{"compound": "MnCo3Fe8O16", "space_group": "P-4m2", "method": "r2SCAN", "remark": "another spin order may be lower", "total magnetic moment [μB/formula unit]": 25.87}
{"compound": "TlIn(OH)4", "space_group": "#5", "method": "PBEsol", "total spin moment [μB per formula unit]": 0.00}
{"compound": "lithium cobalt fluoride Li2Co3F8", "space_group": "#212", "method": "r2SCAN+U", "remark": "the magnetic order is undecided", "total magnetic moment [μB per formula unit]": 9.00}
{"compound": "cobalt platinum nickel silicide Co3PtNiSi5", "space_group": "#99", "method": "PBE", "remark": "another spin order may be lower", "magnetic moment per formula unit [μB]": 1.64}
{"compound": "lanthanum ytterbium sulfide LaYbS3", "space_group": "#63", "method": "r2SCAN+rVV10", "net moment [μB/formula unit]": 0.00}
{"compound": "lanthanum beryllium oxide La3BeO", "space_group": "#221", "method": "r2SCAN", "total magnetic moment [μB/formula unit]": 0.00}
{"compound": "Ce-Cu-Al compound CeCu2Al7", "space_group": "#38", "method": "PBE", "net moment [μB/formula unit]": 0.00}
{"compound": "cobalt iron oxide CoFeO3", "space_group": "#161", "method": "HSE06", "total spin moment [μB per formula unit]": 0.00}
{"compound": "molybdenum bromide MoBr3", "space_group": "#59", "method": "rVV10", "remark": "in its own antiferromagnetic order", "total spin moment [μB per formula unit]": 0.00}
{"compound": "CoB2S4O16", "space_group": "#14", "method": "r2SCAN+U", "net magnetic moment [μB/formula unit]": 0.00}
{"compound": "barium ruthenium antimonide BaRu2Sb2", "space_group": "#139", "method": "r2SCAN", "magnetic moment per formula unit [μB]": 0.00}
{"compound": "hafnium tantalum arsenide HfTaAs", "space_group": "#62", "method": "r2SCAN", "magnetic moment [μB/formula unit]": 0.00}